SrCaGa4O8 (Imm2)
functional: r2SCAN meta-GGA
unit-cell volume: 378.8 Å³
number of formula units Z: 2

ZrHfPbCaO$_6$ (Cm)
functional: DFT-LDA
cell volume V (20 atoms): 259.6 Å³
volume per atom: 12.98 Å³

Er$_3$Ni$_6$Si$_2$ (erbium nickel silicide) (Im$\bar{3}$m)
functional: GGA-PBE
unit cell volume: 660.9 Å³
number of formula units Z: 4

In$_4$P$_3$Sb (P$\bar{4}$3m)
functional: GFN1-xTB (tight binding)
unit cell volume: 225.8 Å³
number of formula units Z: 1

arsenic (P$\bar{3}$m1)
functional: r2SCAN meta-GGA
cell volume: 54.88 Å³
number of atoms in the cell: 2

Nb-Co-Ag compound Nb$_4$Co$_2$Ag (Cmmm)
functional: r2SCAN meta-GGA
volume of the conventional unit cell (Z = 2): 216.3 Å³
volume per atom: 15.45 Å³

ordered Cd$_{0.6}$Hg$_{0.4}$S$_{0.8}$Te$_{0.2}$ (R3m)
functional: r2SCAN meta-GGA
volume of the unit cell (hexagonal axes, 30 atoms): 821.8 Å³

ordered Sn$_{0.25}$Ge$_{0.75}$C (Pm)
functional: GGA-PBE
unit cell volume (8 atoms): 110.0 Å³

ordered ZrAs$_{0.5}$P$_{0.5}$ (P6$_3$/mmc)
functional: r2SCAN meta-GGA
conventional cell volume (8 atoms): 155.7 Å³
volume per atom: 19.46 Å³

KMn2Br7 (Cmmm)
functional: GGA-PBEsol
remark: not the ground state
unit cell volume (Z = 2): 606.4 Å³
volume per atom: 30.32 Å³

ZrPtSi (zirconium platinum silicide) (Pnma)
functional: vdW-DF-cx
cell volume (12 atoms): 195.5 Å³

Ca$_2$TeBr$_2$ (R3m)
functional: HSE06+D3
volume of the unit cell (hexagonal axes, Z = 6): 929.1 Å³

VPb2 (P6222)
functional: r2SCAN meta-GGA
remark: not the ground state
unit-cell volume (Z = 3): 224.5 Å³

MgTi2C (R3m)
functional: HSE12
cell volume V (hexagonal axes): 182.3 Å³
number of atoms in the cell: 12

ordered Ge$_{0.375}$Si$_{0.625}$ (Cm)
functional: PET-OMAD-S (machine-learned potential)
unit cell volume (16 atoms): 334.4 Å³
volume per atom: 20.90 Å³

AlGa$_2$P$_2$As (P3m1)
functional: GGA-PBE
unit-cell volume (6 atoms): 130.5 Å³

B-type scandia
functional: PET-MAD-S 1.6 (machine-learned potential)
conventional cell volume: 332.6 Å³
number of formula units Z: 6
volume per atom: 11.09 Å³

Al$_4$Ga$_2$As$_3$Sb$_3$ (P3m1)
functional: r2SCAN meta-GGA
cell volume (12 atoms): 313.5 Å³
volume per atom: 26.13 Å³

La-Ag-Al compound LaAg$_2$Al (Fm$\bar{3}$m)
functional: optB88-vdW
cell volume: 357.9 Å³
number of formula units Z: 4

RhAsS (P2$_1$3)
functional: r2SCAN+rVV10
unit cell volume (12 atoms): 194.2 Å³

ordered Nb$_{0.5}$Ta$_{0.5}$W$_{0.5}$Mo$_{0.5}$ (Pmmm)
functional: r2SCAN meta-GGA
unit-cell volume: 66.90 Å³
number of atoms in the cell: 4

La4RuZn3 (Pmm2)
functional: HSEsol
unit-cell volume: 205.8 Å³
number of atoms in the cell: 8

Cs$_6$OCl$_4$ (R$\bar{3}$c)
functional: r2SCAN meta-GGA
volume of the conventional unit cell (hexagonal axes, 66 atoms): 2578 Å³

AgTl$_2$SbTe$_4$ (I$\bar{4}$2m)
functional: r2SCAN+rVV10
unit cell volume: 509.6 Å³
number of formula units Z: 2

ordered MgTe$_{0.5}$S$_{0.5}$ (Cm)
functional: PET-OMat-S (machine-learned potential)
unit cell volume (24 atoms): 676.7 Å³
volume per atom: 28.20 Å³

Na$_2$TlNbO$_4$ (sodium thallium niobium oxide) (I$\bar{4}$2m)
functional: r2SCAN meta-GGA
unit cell volume (Z = 2): 263.1 Å³

Si$_2$GeN$_4$ (Imma)
functional: r2SCAN+D3(BJ)-ATM
conventional cell volume (28 atoms): 244.7 Å³

ZnIn2O4 (P4122)
functional: r2SCAN meta-GGA
volume of the conventional unit cell (28 atoms): 353.4 Å³

BeZn2S3 (P3m1)
functional: PET-MAD-S 1.6 (machine-learned potential)
unit cell volume (6 atoms): 107.1 Å³

Ca$_2$SSe (R$\bar{3}$m)
functional: r2SCAN meta-GGA
cell volume V (hexagonal axes): 296.2 Å³
number of formula units Z: 3

Ca(BH4)2 (P42/m)
functional: r2SCAN meta-GGA
unit-cell volume (Z = 2): 195.1 Å³

C$_{22}$H$_{10}$O$_4$ (P$\bar{1}$)
functional: r2SCAN+rVV10
unit cell volume: 357.1 Å³
number of formula units Z: 1
volume per atom: 9.920 Å³